BaCrNiAs2 (space group I-4m2, No. 119) by PET-OMat-S (machine-learned potential) -> cell volume V (Z = 2) 210.3 Å³
Cu2HgGeSe3S (space group Cm) by r2SCAN+rVV10 -> cell volume V 352.2 Å³, number of formula units Z 2
La2AsTe (space group C2/m) by N12 -> volume of the unit cell 245.0 Å³, number of formula units Z 2, volume per atom 30.62 Å³
Cu2Al3 (space group P-3m1, No. 164) by HISS -> unit cell volume 73.23 Å³, number of formula units Z 1